DFT results

- Hf4AuSiC2 (space group P-6m2): r²SCAN bulk resistivity at room temperature 43.6 μΩ·cm
- Cd3Pd (space group I4/mmm): GGA-PBEsol bulk resistivity at room temperature 6.9 μΩ·cm
- Hf2RhAu3 (space group P4mm): r²SCAN bulk resistivity at room temperature 47.0 μΩ·cm
- MgZrZn2 (space group Fm-3m): GGA-PBEsol bulk resistivity at room temperature 14.9 μΩ·cm